Simulation summary

With DFT-PBEsol, we obtain for cobalt phosphosulfide (space group Pmn2₁) a cell volume (6 atoms) of 78.23 Å³ and a volume per atom of 13.04 Å³.
Calculations on Hg₅Al₂Cl₈ (space group P-1) with r2SCAN+D4 yield a cell volume of 411.8 Å³, a number of formula units Z of 1 and a volume per atom of 27.45 Å³.
Calculations on KNaMg₃O₄ (space group P-1) with DFT-r2SCAN yield a cell volume of 243.5 Å³ and a number of atoms in the cell of 18.
With GAM, we obtain for wurtzite-derived Mg₂PN₃ a cell volume of 263.7 Å³ and a number of atoms in the cell of 24.
Calculations on stannite Cu₂HgSnS₄ with SOGGA yield a cell volume (Z = 2) of 329.5 Å³ and a volume per atom of 20.59 Å³.
With LAK, we obtain for K2TiBr6 (space group I4/m) a cell volume of 560.5 Å³, a number of formula units Z of 2 and a volume per atom of 31.14 Å³.
Calculations on KNp2Te6 (space group Immm) with SevenNet-l3i5 (machine-learned potential) yield a cell volume (Z = 2) of 613.7 Å³.
With DFT-r2SCAN, we obtain for ZnAlBS₄ (space group I-4) a cell volume (Z = 2) of 262.2 Å³.
With DFT-HSE06, we obtain for UNi₄Al (space group F-43m) a cell volume (Z = 4) of 313.6 Å³.
With DFT (LDA), we obtain for WSeTe (space group P3m1) a cell volume of 65.73 Å³ and a number of atoms in the cell of 3.
With DFT-r2SCAN, we obtain for ThCo₂P₂ (space group P4/nmm) a cell volume of 146.7 Å³, a number of formula units Z of 2 and a volume per atom of 14.67 Å³.
With DFT-PBE, we obtain for rubidium hexachloroantimonate(V) (space group F-43m) a cell volume of 1151 Å³ and a number of atoms in the cell of 32.